1. SrO2 [C2/c, monoclinic]: r²SCAN unit cell volume (12 atoms) 181.2 Å³
2. HfZr2SiC4 [P3m1]: GGA-PBEsol unit cell volume (8 atoms) 116.4 Å³, volume per atom 14.55 Å³
3. Sc6Cu2Ga [Immm]: r²SCAN unit cell volume (Z = 4) 730.4 Å³
4. Na3AlF6 [I4/mmm]: PET-MAD-S 1.6 (machine-learned potential) unit cell volume (20 atoms) 280.5 Å³
5. Y4IrSeS2 [P2/m, monoclinic]: r²SCAN unit cell volume (8 atoms) 183.9 Å³, volume per atom 22.99 Å³
6. ZnMn3Al8O16 [P-4m2]: r2SCAN+U unit cell volume 273.3 Å³, number of formula units Z 1, volume per atom 9.760 Å³
7. TaRu3Ge2 [P4/mmm, tetragonal]: GGA-PBEsol unit cell volume 84.63 Å³, number of atoms in the cell 6
8. TiHfTaGe6 [P2, monoclinic]: N12 unit cell volume 142.9 Å³, number of atoms in the cell 9, volume per atom 15.88 Å³
9. Sc2AgZn [Cmcm]: HSE unit cell volume 313.6 Å³, number of formula units Z 4
10. Cs2KCd3P3 [P63/mcm, hexagonal]: r²SCAN unit cell volume 566.3 Å³, number of atoms in the cell 18, volume per atom 31.46 Å³
11. Ni21OsO22 [P-1, triclinic]: r2SCAN+U unit cell volume 406.6 Å³, number of atoms in the cell 44
12. Ca3Ag3PBi2 [P-6, hexagonal]: GGA-PBEsol unit cell volume (9 atoms) 208.9 Å³